According to rev-vdW-DF2, WSTe [Pm] has a volume of the conventional unit cell of 262.9 Å³ and a number of formula units Z of 4.
At the DFT (PBEsol) level, pyrite-type NiS2 [Pa-3] shows a volume of the conventional unit cell of 168.3 Å³ and a number of atoms in the cell of 12.